First-principles data

ZnFe2O4 (P3m1) by r²SCAN+U → net spin moment 0.2 μ_B/atom
MnAu4Mg3 (I4/mmm), +2.25% biaxial (001) strain at constant perpendicular cell length by MS-PBEl → net spin moment 0.5 μ_B/atom
Sr2PtRuO6 (C2/m) by r2SCAN meta-GGA → net spin moment 0.2 μ_B/atom
Cd4MnTeSe4 (I-4) by r²SCAN+rVV10 → net spin moment 0.0 μ_B/atom
Rb4YNp3S8 (R-3m) by r²SCAN+rVV10 → net spin moment 0.8 μ_B/atom
Cs2RbVF6 (R-3m) by r²SCAN+U → net spin moment 0.2 μ_B/atom
RbCuMnBr6 (C2) by r²SCAN+U+rVV10 → net spin moment 0.0 μ_B/atom
Cr4GaC2P (P-6m2) by r2SCAN meta-GGA → net spin moment 0.0 μ_B/atom
Ta2Mo3N2 (I4/mmm) by r2SCAN meta-GGA → net spin moment 0.0 μ_B/atom
Li2CuVS4 (P222) by r2SCAN meta-GGA → net spin moment 0.0 μ_B/atom
NiSc4N4 (I4/mmm) by r2SCAN meta-GGA → net spin moment 0.0 μ_B/atom
AcFeO6Cl (P312) by HSE06 hybrid DFT → net spin moment 0.2 μ_B/atom